1. NdTe (100) on a Fe (100) substrate: r²SCAN+rVV10 separation work 1.56 J/m², shortest film–substrate distance 2.72 Å, work function of NdTe minus that of Fe -0.784 eV
2. Pm-3m ScF3(100) on Pm-3m SrTiO3(100): r²SCAN+rVV10 separation work 1.60 J/m², shortest film–substrate distance 2.22 Å, interface dipole potential step ΔV 2.93 eV
3. Ni₂Si (001) on a SrHg (111) substrate: r²SCAN+rVV10 separation work 2.24 J/m², shortest film–substrate distance 2.52 Å, work function of Ni₂Si minus that of SrHg 1.71 eV
4. RbN₃ (100) on a hexagonal CdSe (10-10) substrate: r²SCAN+rVV10 separation work 0.307 J/m², shortest film–substrate distance 2.38 Å, interface dipole potential step ΔV -1.17 eV
5. Pt₃Si (11-1) on a Pd₂Si (11-21) substrate: r²SCAN+rVV10 separation work 3.29 J/m², shortest film–substrate distance 2.34 Å, work function of Pt₃Si minus that of Pd₂Si 0.307 eV
6. LiF (110)–K (110) interface: r²SCAN+rVV10 (remark: this method failed a lab check: a work of adhesion's change between two substrates) ideal work of separation (W_sep) 0.270 J/m², metal–substrate work of adhesion Wa (not exceeding 2σ_metal) 0.265 J/m², wetting angle 0 deg
7. LiI (110) on a perovskite CaSnO₃ (010) substrate: r²SCAN+rVV10 separation work 0.821 J/m², shortest film–substrate distance 1.87 Å, interface dipole potential step ΔV 0.563 eV
8. Pnnm PtO2(010) on Fm-3m Cs2GeF6(110): r²SCAN+rVV10 separation work 0.60 J/m², shortest film–substrate distance 2.13 Å, interface dipole potential step ΔV 2.34 eV
9. MgAu (110) on an AlInP₂ (112) [zincblende (110)] substrate: r²SCAN+rVV10 (remark: this method failed a lab check: work of separation) separation work 1.35 J/m²
10. Pm-3n V3Sb(100) on Cmc21 Cs2S3(010): r²SCAN+rVV10 (remark: this method failed a lab check: work of separation) separation work 1.15 J/m²
11. NdOCl (001) on a BiOF (001) substrate: r²SCAN+rVV10 separation work 0.52 J/m², shortest film–substrate distance 2.45 Å, interface dipole potential step ΔV 1.42 eV
12. CaNb₂O₄ (100) on a RuSe₂ (100) substrate: r²SCAN+rVV10 separation work 1.16 J/m², shortest film–substrate distance 2.64 Å, interface dipole potential step ΔV -0.97 eV
13. NaScO₂ (0001) on a BaPbO₃ (110) substrate: r²SCAN+rVV10 separation work 1.13 J/m², shortest film–substrate distance 2.20 Å, interface dipole potential step ΔV -3.56 eV
14. Sr₂B₂O₅ (001) on a cubic LaAlO₃ (110) substrate: r²SCAN+rVV10 separation work 1.39 J/m², shortest film–substrate distance 2.41 Å, interface dipole potential step ΔV -1.65 eV
15. LiCl (100) on a Rb₂TeCl₆ (111) substrate, coincidence cell 2: r²SCAN+rVV10 separation work 0.226 J/m², shortest film–substrate distance 2.86 Å, interface dipole potential step ΔV 0.320 eV
16. PrCd (110) on a CuScO₂ (11-20) substrate: r²SCAN+rVV10 (remark: this method failed a lab check: work of separation) separation work 1.78 J/m²
17. NbSe₂ (0001) on a BaHCl (001) substrate: r²SCAN+rVV10 (remark: this method failed a lab check: work of separation) separation work 0.254 J/m²
18. GaP (110) on a GaAs (110) substrate: r²SCAN+rVV10 separation work 1.87 J/m², shortest film–substrate distance 2.37 Å, interface dipole potential step ΔV 0.0866 eV
19. CuBSe₂ (101) on a PdS₂ (001) substrate: r²SCAN+rVV10 separation work 0.473 J/m², shortest film–substrate distance 2.21 Å, interface dipole potential step ΔV 0.163 eV
20. Pnma SnSe(100) on P3221 CaIr2P2(10-10): r²SCAN+rVV10 separation work 1.14 J/m², shortest film–substrate distance 2.58 Å, interface dipole potential step ΔV 0.42 eV
21. Zr₂Se (100) on a CaIn₂P₂ (0001) substrate: r²SCAN+rVV10 (remark: this method failed a lab check: work of separation) separation work 1.50 J/m²
22. K₂PdCl₆ (100) on a SrSiO₃ (10-1) substrate: r²SCAN+rVV10 separation work 0.50 J/m², shortest film–substrate distance 2.62 Å, interface dipole potential step ΔV -1.49 eV
23. Ir₃Si₄ (100) on a Zn₂SnO₄ (011) [spinel (111)] substrate: r²SCAN+rVV10 (remark: this method failed a lab check: work of separation) separation work 3.52 J/m²
24. Ta (110) on a Ni₃S₂ (01-12) substrate: r²SCAN+rVV10 separation work 3.83 J/m², shortest film–substrate distance 2.45 Å, work function of Ta minus that of Ni₃S₂ -0.0966 eV
25. Fm-3m Cu(110) on I23 Bi12GeO20(110): r²SCAN+rVV10 (remark: this method failed a lab check: work of separation) separation work 1.08 J/m²
26. TiPtGe (110) on a cubic ZrO₂ (110) substrate: r²SCAN+rVV10 separation work 2.11 J/m², shortest film–substrate distance 1.77 Å, interface dipole potential step ΔV 1.57 eV
27. InVO₄ (010) on an Y₂SiO₅ (20-1) substrate: r²SCAN+rVV10 separation work 1.45 J/m², shortest film–substrate distance 1.73 Å, interface dipole potential step ΔV 1.81 eV
28. Nb₅B₆ (010) on a VH₂ (110) substrate: r²SCAN+rVV10 separation work 3.91 J/m², shortest film–substrate distance 1.94 Å, work function of Nb₅B₆ minus that of VH₂ 0.17 eV
29. Au (100) on a Cu₃Sn (001) substrate: r²SCAN+rVV10 separation work 2.20 J/m², shortest film–substrate distance 2.54 Å, work function of Au minus that of Cu₃Sn 0.586 eV
30. P6/mmm HfB2(0001) on Fddd TiSi2(010), fit 2: r²SCAN+rVV10 separation work 4.01 J/m², shortest film–substrate distance 2.61 Å, work function of HfB₂ minus that of TiSi₂ 0.460 eV
31. GaP (110) on an AlSb (110) substrate: r²SCAN+rVV10 separation work 0.86 J/m², shortest film–substrate distance 2.39 Å, interface dipole potential step ΔV 0.12 eV
32. ScGe₂ (010) on a Ge (110) substrate: r²SCAN+rVV10 (remark: this method failed a lab check: work of separation) separation work 2.03 J/m²